{"formula": "AgInS2", "sg": "C2/m", "xc": "r²SCAN+D4", "unit cell volume [Å³]": 157.3, "number of atoms in the cell": 8, "volume per atom [Å³]": 19.66}
{"formula": "TiWAl6", "sg": "Cmmm", "xc": "PW91", "unit cell volume [Å³]": 246.9, "number of formula units Z": 2}
{"formula": "In3Al4P2As5", "sg": "Cm", "xc": "hybrid DFT (HSE06)", "unit cell volume [Å³]": 682.5, "number of formula units Z": 2}
{"formula": "LiGaSTe", "sg": "Cc", "xc": "DFT-PBEsol", "unit cell volume (16 atoms) [Å³]": 386.3}
{"formula": "Sr2CaCr3Ni3P6", "sg": "F222", "xc": "DFT (r2SCAN)", "unit cell volume [Å³]": 1011, "number of atoms in the cell": 60, "volume per atom [Å³]": 16.85}
{"formula": "ordered In0.5Ga0.5Te", "sg": "P4/mmm", "xc": "PET-MAD-S 1.6 (machine-learned potential)", "unit cell volume [Å³]": 111.3, "number of atoms in the cell": 4}
{"formula": "L12 Pd3Pt", "xc": "MACE-MPA-0 (machine-learned potential)", "unit cell volume (4 atoms) [Å³]": 61.69, "volume per atom [Å³]": 15.42}
{"formula": "YCo2NiGa4", "sg": "R-3m", "xc": "DFT-PBEsol", "unit cell volume (hexagonal axes, Z = 3) [Å³]": 350.6}